Simulation summary

| formula | space group | system | functional | remark | result |
|---|---|---|---|---|---|
| Mg5Pd4Sn | P4/mmm | - | r²SCAN | - | optical dielectric constant (real part, 633 nm) -17; imaginary permittivity ε″ at 633 nm 11 |
| KBiC2O6 | C2/c | - | r²SCAN | - | mean Bader charge on potassium atoms 0.89 e; mean Bader charge on bismuth atoms 2.15 e; mean Bader charge on carbon atoms 2.34 e; mean Bader charge on oxygen atoms -1.29 e |
| chalcopyrite magnesium germanium arsenide | - | under biaxial strain of +2.4% in the (100) plane, other dimensions fixed | GGA-PBEsol | - | conduction-band effective mass 0.05 m₀ |
| Fr2AgCmBr6 | Fm-3m | - | r2SCAN+rVV10 | - | mean Bader charge on francium atoms 0.87 e; mean Bader charge on silver atoms 0.56 e; average Bader charge of Cm 1.90 e; mean Bader charge on bromine atoms -0.70 e |
| RuAl (100) (Pm-3m)/OsP2 (101) (Pnnm) contact | - | - | r2SCAN+rVV10 with HSE06 band edges | this method failed a lab check: a barrier's change between two metals on one substrate | n-SBH 0.587 eV; p-SBH 0.790 eV |
| AgLaAsO | P4/nmm | - | r²SCAN | - | ħω_p 2.68 eV; rms electron group velocity at E_F 3.09 ×10⁵ m/s; product of electrical resistivity ρ and carrier mean free path λ 22.9 ×10⁻¹⁶ Ω m²; minimum plasma frequency 1.64 eV; largest principal plasma frequency 3.08 eV; ρλ product along the best axis 17.6 ×10⁻¹⁶ Ω m² |
| CoZn3 intermetallic | P6_3/mmc | - | r²SCAN | - | DOS at E_F 0.40 per eV per atom |
| Sc4SbTe3 | Pmmm | - | GGA-PBEsol | - | density 5.794 g cm⁻³; mean distance to the closest neighbouring atom 2.887 Å |
| Zr2TaS5Te | Cm | -1% biaxial strain in the (001) plane | HSE06+D3(BJ) | - | strain energy per atom 1.959 meV per atom; average of the two in-plane principal stresses (tension taken as positive) -1.431 GPa |
| ZrTa2C2Si | I4mm | - | PET-MAD-S 1.6 (machine-learned potential) | - | wavenumber of the lowest-lying optical phonon at the Brillouin zone centre (negative if imaginary) 66.76 cm⁻¹ |
| Ca2GaAl2 intermetallic | C2/m | (010) face, t_film = 4.5 Å | HSE | - | work function φ 3.21 eV |
| CaLaPd4Ga2 intermetallic | P-6m2 | - | r²SCAN | - | DOS at E_F 0.47 per eV per atom |